DFT results

Zn₂BeO₃ (space group Imm2), Hᵢ center | r2SCAN with HSE06 band edges | transition level ε(0/+) measured from the VBM: 3.52 eV | transition level ε(0/+) measured down from the CBM: 0.06 eV